formula; space group; functional; result
Sc2FePd; P4/mmm; DFT (PBEsol); "cell volume (4 atoms) 63.27 Å³; volume per atom 15.82 Å³"
B2 ZnAu; -; r2SCAN meta-GGA; cell volume V (Z = 1) 31.20 Å³